With r2SCAN, we obtain for Al$_3$GaN$_4$ (10$\bar{1}$) [Cm] (outermost layer GaAlN$_2$, subsurface Al$_2$N$_2$, from the bulk band edges) a surface ionization potential of 6.16 eV.
With r2SCAN+U, we obtain for Ni$_3$Ba$_2$O$_8$ (110) [C2/m] (outermost layer O, subsurface O and Ba, from the bulk band edges) a surface ionization potential of 4.13 eV.